| compound | space group | functional | result | measured |
|---|---|---|---|---|
| Ba₂HCl₃ | Ibam, #72 | r²SCAN+rVV10 | energy above hull 58 meV/atom; cohesive energy 4.20 eV/atom; density 3.94 g/cm³ | - |
| Sn₃HgCs₂S₈ | P2₁2₁2₁, #19 | r²SCAN+rVV10 | energy above hull 3 meV/atom; cohesive energy 3.42 eV/atom; density 4.25 g/cm³; formation energy with spin-orbit coupling -0.752 eV/atom | density = 4.231 g/cm³ (orthorhombic, from X-ray cell) |
| BiCa₃P | R3̄c, #167 | r²SCAN+rVV10 | energy above hull 29 meV/atom; cohesive energy 3.74 eV/atom; density 3.85 g/cm³; formation energy with spin-orbit coupling -1.180 eV/atom | - |
| C₄H₁₀Cl₄MoO₂ | Cc, #9 | r²SCAN+rVV10 | energy above hull 146 meV/atom; cohesive energy 3.95 eV/atom; density 2.10 g/cm³ | - |
| PdZnBr₆ | C2/m, #12 | r²SCAN+rVV10 | energy above hull 64 meV/atom; cohesive energy 2.37 eV/atom; density 4.38 g/cm³ | - |
| PuMnKCl₆ | P3̄1c, #163 | r²SCAN+U | energy above hull 23 meV/atom; density 3.31 g/cm³ | - |
| β-InSe | - | r²SCAN+rVV10 | energy above hull 0.0 meV/atom; cohesive energy 3.33 eV/atom; density 5.44 g/cm³ | density = 5.55 g/cm³ (hexagonal) |
| NiGaCrO4 | P4122 | r²SCAN+U | energy above hull 0.0 meV/atom; density 5.74 g/cm³ | - |